First-principles data

Ba₂FeWO₆ (space group #99) by HSE06 -> unit cell volume 138.9 Å³, number of atoms in the cell 10, volume per atom 13.89 Å³
4H-ZnS by LDA -> cell volume 148.5 Å³, number of atoms in the cell 8